Sn2Ge2STe3 (space group P-1) was studied in HSE06, where its volume of the conventional unit cell equals 220.8 Å³ and its number of atoms in the cell equals 8. AgGa4P3Se2 (space group P2) was studied in r2SCAN+rVV10, where its cell volume V equals 1737 Å³ and its number of formula units Z equals 8. Within r2SCAN, Sn2O (space group P-3m1) is found to have a cell volume V of 58.38 Å³, a number of formula units Z of 1 and a volume per atom of 19.46 Å³. Within MACE-MPA-0+D3(BJ) (machine-learned potential), Ca4Bi2O (space group I4/mmm) is found to have a volume of the conventional unit cell (14 atoms) of 365.8 Å³. Within r2SCAN+rVV10, RhOSe (space group P-3m1) is found to have a volume of the conventional unit cell (6 atoms) of 98.16 Å³. Hf2V3N5 (space group P-6m2) was studied in PBEsol, where its unit cell volume equals 96.88 Å³ and its number of formula units Z equals 1. Ta2Se8ICl (space group P1) was studied in rev-vdW-DF2, where its cell volume (12 atoms) equals 306.7 Å³ and its volume per atom equals 25.55 Å³. Within HSE06+D3, Sb4Te3S3 (space group Pmc21) is found to have a cell volume V of 555.2 Å³, a number of formula units Z of 2 and a volume per atom of 27.76 Å³. Within vdW-DF2, LiScF4 (space group R-3m) is found to have a unit cell volume (hexagonal axes, 18 atoms) of 211.2 Å³. Within PBE, AgCu2Sn (space group P-6m2) is found to have a unit-cell volume (4 atoms) of 73.27 Å³. Cs2LuCl5 (space group Fddd) was studied in PBE, where its conventional cell volume equals 2806 Å³ and its number of atoms in the cell equals 64. Within r2SCAN, ScAuC (space group P63mc) is found to have a cell volume V of 90.69 Å³ and a number of formula units Z of 2. Within PBEsol, Mg3Cd3Se5Te (space group P3m1) is found to have a conventional cell volume (12 atoms) of 337.7 Å³. Within r2SCAN+rVV10, Bi2Se3 (space group R-3c) is found to have a cell volume V (hexagonal axes) of 928.2 Å³, a number of atoms in the cell of 30 and a volume per atom of 30.94 Å³. CoNiSi2 (space group Pmn21) was studied in SevenNet-l3i5 (machine-learned potential) (remark: doubtful: it relaxed to a cell whose proportions differ from the given one's by over 8%), where its unit cell volume (8 atoms) equals 94.93 Å³. Within r2SCAN+rVV10, Ag16HfSn7Te16Se8 (space group Pm) is found to have a unit cell volume (48 atoms) of 1482 Å³.